DFT results

formula & space group & experimental value & theory & result \\
\hline
Al4W & Cm, no. 8 & density = 6.04 g/cm³ (X-ray) & DFT-r2SCAN & energy above the convex hull 34 meV atom⁻¹; cohesive energy 4.62 eV atom⁻¹; density of states at the Fermi energy 0.33 per eV per atom; bare linear specific-heat coefficient γ_b 3.90 mJ/(mol K²); ρ 6.12 g/cm³; energy of formation including the spin-orbit interaction -0.143 eV atom⁻¹ \\
InPd6V & P4/mmm, no. 123 & - & DFT-r2SCAN & energy above the convex hull 0.0 meV atom⁻¹; cohesive energy 4.36 eV atom⁻¹; density of states at the Fermi energy 0.57 per eV per atom; bare linear specific-heat coefficient γ_b 10.80 mJ/(mol K²); ρ 10.95 g/cm³ \\
ScY2Te4 & C2/m, no. 12 & - & r2SCAN+rVV10 & energy above the convex hull 23 meV atom⁻¹; cohesive energy 4.86 eV atom⁻¹; density of states at the Fermi energy 0.24 per eV per atom; bare linear specific-heat coefficient γ_b 3.92 mJ/(mol K²); ρ 5.50 g/cm³; energy of formation including the spin-orbit interaction -1.575 eV atom⁻¹ \\
RhNi7 & Fm-3m, no. 225 & - & DFT-r2SCAN & energy above the convex hull 14 meV atom⁻¹; cohesive energy 4.74 eV atom⁻¹; density of states at the Fermi energy 1.19 per eV per atom; bare linear specific-heat coefficient γ_b 22.40 mJ/(mol K²); ρ 9.64 g/cm³ \\
Hf4As3P & P-3m1, no. 164 & - & DFT-r2SCAN & energy above the convex hull 1 meV atom⁻¹; cohesive energy 5.93 eV atom⁻¹; density of states at the Fermi energy 0.26 per eV per atom; bare linear specific-heat coefficient γ_b 4.88 mJ/(mol K²); ρ 10.47 g/cm³; energy of formation including the spin-orbit interaction -1.251 eV atom⁻¹ \\
Y6CP2Te3 & C2/m & - & DFT-r2SCAN & energy above the convex hull 11 meV atom⁻¹; cohesive energy 5.39 eV atom⁻¹; density of states at the Fermi energy 0.33 per eV per atom; bare linear specific-heat coefficient γ_b 9.4 mJ/(mol K²); ρ 5.53 g/cm³; energy of formation including the spin-orbit interaction -1.561 eV atom⁻¹ \\
AlSrSi & I41md, no. 109 & AlSrSi (phase not stated): Sommerfeld coefficient = 5.4 mJ/(mol K²) & DFT-r2SCAN & energy above the convex hull 44 meV atom⁻¹; cohesive energy 3.77 eV atom⁻¹; density of states at the Fermi energy 0.41 per eV per atom; bare linear specific-heat coefficient γ_b 2.88 mJ/(mol K²); ρ 3.24 g/cm³ \\
CaCo2ZnGe2 & P-3m1 & - & DFT-r2SCAN & energy above the convex hull 49 meV atom⁻¹; cohesive energy 3.76 eV atom⁻¹; density of states at the Fermi energy 0.36 per eV per atom; bare linear specific-heat coefficient γ_b 5.10 mJ/(mol K²); ρ 6.33 g/cm³ \\